Formula, Space group, Method, Net magnetic moment [μB per atom]
HfNbInC, #164, r²SCAN, 0.00
PdGa2O5, P-1, r²SCAN, 0.00
Y2PtSe4, #14, r2SCAN+rVV10, 0.00
LaGd2Mg3Pd2Au, Amm2, r²SCAN, 0.00
ordered Ba0.5Ca0.5ZnO2, #8, r²SCAN, 0.00
In2B3Se3, P-1, r²SCAN, 0.00
Ti2I3Cl3, Amm2, r2SCAN+U+rVV10, 0.00
Cd2OS, I-42d, HSE06, 0.00